Calculated properties

GeS monolayer supported on RhTe2 was studied in r2SCAN+rVV10, where its W_ad (unrelaxed) equals 0.356 J/m², its interlayer spacing at the contact equals 3.17 Å, its contact work function equals 5.17 eV and its sheet-induced vacuum level shift equals -0.243 eV.
Within r²SCAN, La4Al2O9 (P2_1/c, No. 14) is found to have an energy above the ground-state hull of 15 meV per atom, a cohesive energy of 6.86 eV/atom and a volumetric mass density of 5.31 g/cm³.
PdGeS (Pca2_1, No. 29) was studied in r²SCAN, where its orientationally averaged clamped-ion permittivity equals 21.97.
TiZnIn2 (P4/mmm) was studied in OFR2, where its density of states N(E) averaged over approximately E_F ± 0.4 eV equals 0.388 states/eV per atom.
NbMoCr3C2 (Cm, No. 8) (-2% uniaxial strain along [001]) was studied in HSE (remark: doubtful: the average over energy may be far from the value at the Fermi level itself, and can even change the other way), where its density of states N(E) averaged over approximately E_F ± 0.2 eV equals 0.396 states/eV per atom.
Within r2SCAN+U, Li2Co(SO4)2 (P2_1/c, No. 14) (at 600 K) is found to have a third- to second-order force ratio F_3/F_2 in percent at classical thermal displacements of 19, a four-phonon percentage of the total scattering rate of heat-carrying phonons of 30 and a percentage of lattice thermal conductivity from wave-like tunnelling of 34.
W3N2 (R-3c, No. 167) was studied in rSCAN, where its density of states N(E) averaged over approximately E_F ± 0.2 eV equals 0.458 states/eV per atom.
Within r²SCAN, CrIr2 (Pnma, No. 62) is found to have a ħω_p of 3.00 eV, a root mean square (RMS) electron velocity on the Fermi surface of 3.43 ×10⁵ m/s, a ρ_0 × λ of 20.7 ×10⁻¹⁶ Ω m², a min. plasma freq. of 2.62 eV, a max. plasma freq. of 3.29 eV and a figure of merit ρλ along the optimal transport axis of 15.9 ×10⁻¹⁶ Ω m².
Pd4Pt3Ag (C2/m, No. 12) was studied in r²SCAN, where its minimum Pd–Pt interatomic distance equals 2.75 Å, its d_NN(Pt–Pt) equals 2.75 Å and its minimum Pd–Ag interatomic distance equals 2.77 Å.
When InAsO4 (phase not stated) is measured, the formation enthalpy is -233.8 kcal/mol (298 K). Within r²SCAN, InAsO4 (Cmcm, No. 63) is found to have an enthalpy of formation of -1.62 eV/atom.
Within r²SCAN, ordered Ba0.5Ca0.5Hf0.5Zr0.5O3 (F-43m, No. 216) is found to have a Ba 5p PDOS per atom integrated over occupied states of 5.9, a centre of gravity of the occupied Ba 5p states with respect to the top of the valence band of -10.48 eV, a Hf 5d PDOS per atom integrated over occupied states of 1.8, a centre of gravity of the occupied Hf 5d states with respect to the top of the valence band of -2.92 eV, a Zr 4d PDOS per atom integrated over occupied states of 1.8 and a centre of gravity of the occupied Zr 4d states with respect to the top of the valence band of -2.94 eV.
LaRhAuGa2 (P4/nmm, No. 129) was studied in HSEsol, where its cell volume per atom equals 19.4 Å^3/atom.
Within r2SCAN+rVV10, MgMo3S4 (P-1, No. 2) is found to have an enthalpy of formation of -0.99 eV/atom.
BiPaMoO6 (P-31c, No. 163) was studied in r²SCAN, where its m_e* (∥ ab) equals 5.2 m₀ and its electron effective mass m_e* along the c direction equals 12 m₀.
Mn2InC (P6_3/mmc, No. 194) was studied in r²SCAN, where its incompressibility equals 136 GPa.
Within r²SCAN, Ni2RhZnN (P4/mmm, No. 123) is found to have a L* value of 73, an a* of -4, a CIELAB b* of 16 and a CIELAB chroma C* of 16.
Hf2TiSeS5 (P1, No. 1) was studied in HSE03 (remark: doubtful: it includes the strain energy of another functional's geometry), where its ΔH_mix relative to Hf2TiSe6 (R-3) and Hf2TiS6 (R-3) equals 0.175 meV per atom.
Within r²SCAN, FeNiSb4 (P2/m, No. 10) is found to have a d ln μ/d ln V of the magnetic moment μ of 5.03 and a bulk modulus of elasticity of 72.6 GPa.
HfZn5 (Cmmm, No. 65) was studied in GGA-PBEsol, where its frequency of the lowest Γ-point optical mode (negative values denote imaginary frequencies) equals 91.89 cm^-1.
Dy2OS2 (Pnma, No. 62) was studied in r²SCAN, where its Bader volume averaged over Dy sites equals 14.9 Å3, its Bader volume averaged over O sites equals 12.2 Å3 and its Bader volume averaged over S sites equals 28.6 Å3.
ordered Si0.75Ge0.25C (P-43m, No. 215) was studied in r²SCAN, where its longitudinal acoustic velocity (polycrystalline average) equals 10.93 km s⁻¹, its aggregate shear-wave velocity V_S equals 6.957 km s⁻¹ and its Debye temperature Θ_D from the average sound velocity equals 1033 K.
Within PBEsol+DMFT, NiTeO (P4/nmm) is found to have a long-time d-shell moment in the paramagnet (maximum over sites) of 1.572 μ_B and an instantaneous d-shell moment (maximum over sites) of 1.757 μ_B.
Within r2SCAN+rVV10, Bi4As2S3 (P-3m1, No. 164) is found to have an E_vac − E_CBM (monolayer) of 5.23 eV, a layer thickness d (between outermost atomic centres) of 13.61 Å, a relaxation strain of the exfoliated layer of -0.2 %, a centre-to-centre layer separation in the crystal of 16.24 Å and a minimum interlayer atom–atom distance of 3.57 Å.
Measurements on unstrained MgSe (zinc blende, F-43m) find a band gap of 4.05 eV (300 K). zinc-blende MgSe (-3% biaxial strain in the (001) plane) was studied in mTASK, where its computed minimum direct band gap equals 5.706 eV.
Within r2SCAN+rVV10 shifted to the HSE06 gap, C3H7O8Yb (P-1, No. 2) is found to have a threshold energy for direct absorption of 1 per micrometer of 4.80 eV, a computed absorption onset relative to the band gap of 0.02 eV, a linear absorption coefficient (direct transitions, 589 nm) of 0.00 per μm and an ideal solar cell efficiency for a 0.5 μm thick absorber with direct absorption only of 0.0 %.
Within r²SCAN, LaYRh (P21/c) is found to have a C11 of 84.1 GPa, a C12 of 42.7 GPa, a C13 of 43.3 GPa, a C22 of 88.9 GPa, a C23 of 39.2 GPa and a C33 of 76.7 GPa.
Mn3B2N (Cmmm, No. 65) (double counting: fixed, bands: pbesol, kelvin: 600) was studied in PBEsol+DMFT at 600 K with a fixed double counting, paramagnetic, where its paramagnetic DMFT band gap equals 0.0 eV, its local magnetic moment at long times in dynamical mean-field theory equals 2.99 μ_B and its largest DMFT instantaneous on-site magnetic moment (z component) equals 3.32 μ_B.
BaAlAu2Zn (I-4m2, No. 119) was studied in MACE-MPA-0 (machine-learned potential), where its G_VRH equals 18.71 GPa, its Hill-averaged Young's modulus equals 49.82 GPa, its elastic tensor component C11 equals 82.71 GPa, its elastic tensor component C12 equals 31.70 GPa, its elastic tensor component C13 equals 42.36 GPa and its elastic tensor component C33 equals 52.42 GPa.
HfRhGa4 (Cmcm) was studied in r²SCAN, where its ε″ (interband, 3 eV) equals 22 and its ε″ (interband, 5 eV) equals 10.
Sr2BiFeO5 (Cmc2_1, No. 36) was studied in HSE, where its computed energy band gap equals 3.42 eV.
PrNi5 (P6/mmm, No. 191) was studied in r²SCAN, where its incompressibility equals 153 GPa.
Within r²SCAN, Ca2MnRh4Ge3 (P-4m2, No. 115) is found to have a calcium 3d density of states at the Fermi energy per eV per calcium atom of 0.25, a manganese 3d density of states at the Fermi energy per eV per manganese atom of 0.24, a rhodium 4d density of states at the Fermi energy per eV per rhodium atom of 0.35, a germanium 4s density of states at the Fermi energy per eV per germanium atom of 0.053 and a germanium 4p density of states at the Fermi energy per eV per germanium atom of 0.34.